When In7AlN8 (P-42m) is calculated with PBE+D3(BJ), the unit cell volume is 244.0 Å³, the number of formula units Z is 1 and the volume per atom is 15.25 Å³.
When trigonal W4As2Se11 (#143) is calculated with r2SCAN+rVV10, the unit cell volume is 423.8 Å³ and the number of formula units Z is 1.
When monoclinic Ta2NbCN2 (#6) is calculated with DFT-PBE, the unit cell volume (6 atoms) is 70.80 Å³.
When orthorhombic magnesium silicon nitride (#33) is calculated with DFT-r2SCAN, the unit cell volume is 169.2 Å³, the number of formula units Z is 4 and the volume per atom is 10.58 Å³.
We ran Stillinger-Weber (force field) on orthorhombic CdHg2S3 (#44) and found that its unit cell volume (Z = 2) is 300.4 Å³.
We ran DFT-r2SCAN on B2 ScRu and found that its unit cell volume (Z = 1) is 32.78 Å³.
We ran DFT-PBEsol on orthorhombic ScAlTe2H2 (#25) and found that its unit cell volume (6 atoms) is 101.0 Å³.
When CdIn2S4 (Fd-3m) is calculated with rVV10, the unit cell volume is 1351 Å³ and the number of formula units Z is 8.
When γ-manganese(II) selenide is calculated with DFT-r2SCAN (remark: not the ground state), the unit cell volume (4 atoms) is 104.0 Å³.
When hexagonal ScNi3 (#194) is calculated with DFT-r2SCAN, the unit cell volume (24 atoms) is 309.4 Å³ and the volume per atom is 12.89 Å³.
We ran DFT-HSE06 on monoclinic IrAgCu3 (#8) and found that its unit cell volume is 136.0 Å³ and its number of formula units Z is 2.
When tetragonal Nb5Al3 (#140) is calculated with DFT-r2SCAN, the unit cell volume is 550.4 Å³, the number of atoms in the cell is 32 and the volume per atom is 17.20 Å³.
When orthorhombic In3Cu3Sn2 (#25) is calculated with DFT-PBEsol, the unit cell volume is 163.4 Å³ and the number of atoms in the cell is 8.
We ran PET-OMat-S (machine-learned potential) on monoclinic ordered In0.5Ga0.25Al0.25N (#6) and found that its unit cell volume (8 atoms) is 108.6 Å³ and its volume per atom is 13.57 Å³.
We ran DFT-r2SCAN on Rb2Cd2OSe2 (P-1) and found that its unit cell volume (7 atoms) is 191.6 Å³.
When rhombohedral EuPaO4 (#166) is calculated with DFT-r2SCAN, the unit cell volume (hexagonal axes, Z = 3) is 240.3 Å³.
When orthorhombic Li3Zr3Pd2PtGa3 (#44) is calculated with DFT-PBEsol, the unit cell volume (24 atoms) is 368.4 Å³ and the volume per atom is 15.35 Å³.
When Ca2Ni4Sn3Ge (P-4m2) is calculated with DFT-r2SCAN, the unit cell volume is 188.4 Å³, the number of atoms in the cell is 10 and the volume per atom is 18.84 Å³.
When orthorhombic Nb2MoO8 (#35) is calculated with PET-MAD-S 1.6 (machine-learned potential), the unit cell volume (Z = 2) is 308.8 Å³.
We ran r2SCAN+rVV10 on TiSn2As4 (P3m1) and found that its unit cell volume is 1671 Å³, its number of atoms in the cell is 77 and its volume per atom is 21.70 Å³.
When orthorhombic MnV2O5 (#63) is calculated with DFT-HSE06, the unit cell volume (Z = 4) is 363.2 Å³ and the volume per atom is 11.35 Å³.
We ran DFT (LDA) on monoclinic Ba2CaGeTe4 (#10) and found that its unit cell volume (8 atoms) is 270.8 Å³.
We ran SCAN+rVV10 on triclinic ordered Mg0.5Cd0.5Se0.25S0.75 (#1) and found that its unit cell volume is 190.0 Å³ and its number of atoms in the cell is 8.
We ran DFT-HSE06 on Ca2UP2O10 (C2/m) and found that its unit cell volume (Z = 2) is 394.2 Å³.
When orthorhombic TbNi2In (#51) is calculated with DFT-r2SCAN, the unit cell volume is 141.0 Å³, the number of formula units Z is 2 and the volume per atom is 17.63 Å³.
When monoclinic Ca2TaMoO6 (#11) is calculated with r2SCAN+U, the unit cell volume is 245.2 Å³ and the number of formula units Z is 2.
When orthorhombic silicon diselenide (#43) is calculated with DFT-PBE, the unit cell volume (24 atoms) is 660.0 Å³.
When tetragonal RbTl2NpF8 (#119) is calculated with r2SCAN+U, the unit cell volume (24 atoms) is 455.5 Å³.
We ran DFT-r2SCAN on tetragonal LiBaSb (#129) and found that its unit cell volume is 187.4 Å³, its number of atoms in the cell is 6 and its volume per atom is 31.23 Å³.
We ran DFT-PBE on orthorhombic ordered Al0.5Ga0.5 (#62) and found that its unit cell volume is 148.7 Å³, its number of atoms in the cell is 8 and its volume per atom is 18.58 Å³.
We ran SevenNet-l3i5 (machine-learned potential) on hexagonal Ta5Sb (#189) and found that its unit cell volume (6 atoms) is 113.2 Å³.
When tetragonal Fr2K2OI2 (#139) is calculated with DFT-PBEsol, the unit cell volume (14 atoms) is 563.3 Å³.